{"compound": "CoNbPC glass (atomic ratio Co:Nb:P:C = 72:6:17:5)", "method": "r2SCAN meta-GGA", "remark": "a learned potential made the glass; this method failed its lab check", "κ_ph at room temperature [W m⁻¹ K⁻¹]": 0.77}